Calculated properties

Ba4 Bi1 O8 Sb1 in Cmmm; GW (G0W0 from r2SCAN); theoretical smallest direct gap 3.520 eV
HfZr2Ag in P4/mmm; r2SCAN; bulk modulus 106 GPa
Cs6MgS4 (cesium magnesium sulfide) in P63mc; r2SCAN+rVV10; formation energy -1.4 eV/atom
Ca2NiZn2P3 in P63/mmc; r2SCAN; shear modulus 50 GPa; Young's modulus 124 GPa